Q: What does r²SCAN give for Co2WN3 in Cmc21, No. 36?
A: The cell volume V is 271.4 Å³ and the number of atoms in the cell is 24.

Q: What does PBEsol give for NiAs-type MgTe in P63/mmc?
A: The cell volume V (Z = 2) is 103.1 Å³ and the volume per atom is 25.77 Å³.

Q: What does r²SCAN give for CsAuGeS4 in P42/mnm, No. 136?
A: The cell volume V (Z = 4) is 971.6 Å³.

Task: estimate the r²SCAN+rVV10 result for Cs2TlNbTe4 in I-42m, No. 121.
Answer: cell volume V 673.8 Å³, number of formula units Z 2 and volume per atom 42.11 Å³

Q: What does LDA give for KCs2F3 in I4/mmm, No. 139 (remark: doubtful: it relaxed to a cell whose proportions differ from the given one's by over 8%)?
A: The cell volume V is 319.9 Å³, the number of atoms in the cell is 12 and the volume per atom is 26.65 Å³.

Task: estimate the r²SCAN+rVV10 result for gallium oxide in Pbcn, No. 60.
Answer: cell volume V 186.4 Å³, number of atoms in the cell 20 and volume per atom 9.318 Å³

Q: What does PBE give for Zr2GeSiO8 in R3m, No. 160?
A: The cell volume V (hexagonal axes) is 896.8 Å³ and the number of formula units Z is 3.

Q: What does optB86b-vdW give for Ba3Dy2P4S16 in Pbcn?
A: The cell volume V is 2446 Å³ and the number of formula units Z is 4.

Q: What does r²SCAN+D3(BJ) give for TiPt2S2Se4 in Cm?
A: The cell volume V (Z = 2) is 374.1 Å³.

Task: estimate the r²SCAN result for Tl2BaO4 in Fd-3m, No. 227.
Answer: cell volume V 985.6 Å³ and number of formula units Z 8

Task: estimate the r²SCAN+SOC result for Mg6IrRh2Cu3 in C2/m, No. 12.
Answer: cell volume V (24 atoms) 356.1 Å³

Task: estimate the PET-MAD-S 1.6 (machine-learned potential) result for In2AlGaAs3Sb in Pm, No. 6.
Answer: cell volume V 215.7 Å³ and number of formula units Z 1

Q: What does r²SCAN give for CsAg2Te2 in Pnma, No. 62?
A: The cell volume V is 645.4 Å³ and the number of atoms in the cell is 20.

Q: What does r²SCAN+rVV10 give for CaSc4Te6 in Cmcm, No. 63?
A: The cell volume V is 1223 Å³ and the number of atoms in the cell is 44.

Task: estimate the r²SCAN result for aluminum vanadate in P-1, No. 2.
Answer: cell volume V 424.4 Å³ and number of atoms in the cell 36

Task: estimate the r²SCAN+U result for vanadium(III) fluoride in R-3c, No. 167.
Answer: cell volume V (hexagonal axes) 301.9 Å³ and number of atoms in the cell 24